First-principles data

Q: What does r²SCAN give for AlIn$_{4}$NSb$_{4}$ (space group R3m, rhombohedral)?
A: The cell volume V (hexagonal axes, Z = 3) is 897.3 Å³ and the volume per atom is 29.91 Å³.

Task: estimate the PBEsol result for NbRbS$_{3}$ (space group Amm2, orthorhombic).
Answer: unit cell volume 235.7 Å³, number of formula units Z 2 and volume per atom 23.57 Å³

Task: estimate the r²SCAN result for GaCdLa (space group C2/m, monoclinic).
Answer: unit cell volume 299.9 Å³ and number of formula units Z 4

Q: What does r²SCAN give for HfRuPtAl (space group I-4m2)?
A: The cell volume V (8 atoms) is 125.4 Å³ and the volume per atom is 15.67 Å³.